Calculated properties

Cr₂Co [No. 227], (111) in-plane biaxial strain of -1.5%, no out-of-plane cell relaxation
functional: HSE06
lowest zone-center optical phonon frequency (negative if imaginary): -245.4 cm⁻¹

Sn₅Ge₂Si₃ [No. 44]
functional: MACE-MPA-0 (machine-learned potential)
lowest zone-center optical phonon frequency (negative if imaginary): 27.23 cm⁻¹

TiPtSSe₃ [No. 6]
functional: r²SCAN+D3(BJ)
lowest zone-center optical phonon frequency (negative if imaginary): 93.65 cm⁻¹

PNO [No. 145]
functional: r²SCAN
lowest zone-center optical phonon frequency (negative if imaginary): 166.8 cm⁻¹
average ε_∞: 3.267
static refractive index n(0) averaged over directions: 1.807
n_e − n_o: 0.030

C₁₀H₆N₂O₄ [No. 2], P = 4.5 GPa
functional: PET-OMat-S+D3(BJ) (machine-learned potential)
lowest zone-center optical phonon frequency (negative if imaginary): 93.88 cm⁻¹

Hf₂CO [No. 129]
functional: HSE06
lowest zone-center optical phonon frequency (negative if imaginary): 81.08 cm⁻¹

AlBAs₂ [No. 115], -0.75% equibiaxial strain in (001)
functional: PET-MAD-S 1.6 (machine-learned potential)
lowest zone-center optical phonon frequency (negative if imaginary): 90.08 cm⁻¹

Ga₅NAs₄ [No. 44]
functional: PET-OMat-S (machine-learned potential)
lowest zone-center optical phonon frequency (negative if imaginary): 60.27 cm⁻¹

CdZn₄SeTe₄ [No. 160], +1.2% equibiaxial strain in (101̄0)
functional: HSE06
lowest zone-center optical phonon frequency (negative if imaginary): 27.91 cm⁻¹

TiNbRu₂ [No. 123], under +1.2% shear between [100] and [001]
functional: PET-OMAD-S (machine-learned potential)
lowest zone-center optical phonon frequency (negative if imaginary): 124.5 cm⁻¹

Ta₃MnRh₄ [No. 139]
functional: HSE06
lowest zone-center optical phonon frequency (negative if imaginary): 35.44 cm⁻¹

AlBiO₃ [No. 12]
functional: PBEsol
lowest zone-center optical phonon frequency (negative if imaginary): 70.67 cm⁻¹

Fr₂MgH₄ [No. 139]
functional: r²SCAN
lowest zone-center optical phonon frequency (negative if imaginary): 47.41 cm⁻¹
average ε_∞: 3.628
static refractive index n(0) averaged over directions: 1.905
n_e − n_o: -0.061

Mg₂Cu₃P [No. 166], in the Mg₂Cu₃As lattice
functional: HSE06
lowest zone-center optical phonon frequency (negative if imaginary): 82.33 cm⁻¹

MgPtZn [No. 6]
functional: PET-MAD-S 1.6 (machine-learned potential)
lowest zone-center optical phonon frequency (negative if imaginary): 70.26 cm⁻¹

Rh₅Sn [No. 65]
functional: HSE06
lowest zone-center optical phonon frequency (negative if imaginary): 124.6 cm⁻¹